Calculated properties

r2SCAN+SOC predicts that free carriers (electrons) in tetragonal MgZrN2 in I4_1/amd, No. 141 (remark: The undoped crystal's own electrons and holes change the coefficient by 10 μV/K or more up to 10¹⁸ per cm³ at 900 K, and the second set's often at heavier doping and lower temperature too. Those values hang on the gap, and on giving electrons and holes the same relaxation time. r2SCAN usually makes a gap too narrow. HSE06 gives these bands a gap of 1.57 eV) has a Seebeck coefficient at 300 K (doping 1e+18 per cm³) of -373 μV/K, a Seebeck coefficient at 300 K (doping 1e+19 per cm³) of -186 μV/K and a Seebeck coefficient at 300 K (doping 1e+20 per cm³) of -55 μV/K.